DFT results

| formula | symmetry | theory | remark | result |
|---|---|---|---|---|
| Cs2Mg2Te3 | C2/m | r²SCAN+rVV10 | - | mean atomic volume 40.0 Å3/atom |
| MgSb2Te4 | R-3m | AFQMC on cohesion (with the RPA's size correction) | - | AFQMC atomization energy per atom 2.76 eV per atom; correlation fraction of the cohesive energy (E_coh^corr/E_coh) 75 % |
| Sc2TeS2 | Immm | r²SCAN+rVV10 | - | largest principal value of the r2SCAN BTE lattice thermal conductivity tensor at 300 K 8.27 W/(m·K) |
| AgNb3S6 | P6_3/mcm | r2SCAN | metallic, and in good metals electrons carry most of the heat | B/G 2.25; P-wave velocity V_P 4.53 km/s; transverse acoustic velocity 2.40 km/s; average sound velocity 2.68 km/s; θ_Debye 294 K; minimum phonon thermal conductivity 0.71 W/(m·K) |